Simulation summary

crystal; symmetry; theory; remark; result
W3VTe8; #187; DFT-HSE06; another spin order may be lower; total magnetic moment per formula unit 1.00 μB
Nb3Sb2Te5; #221; r²SCANh; -; magnetic moment per formula unit 0.00 μB